crystal; space group; theory; unit cell volume [Å³]; number of formula units Z
Bi3PtPd4Ba2; #115; r2SCAN+rVV10; 245.5; 1